Calculated properties

formula; symmetry; method; remark; ions' part of the Pockels coefficient (r13) [pm/V]; ions' part of the Pockels coefficient (r33) [pm/V]; ions' part of the Pockels coefficient (r51) [pm/V]
Sr3GeO5; I4cm; r²SCAN; signs depend on the cell's orientation; 3.95; -1.72; 0.99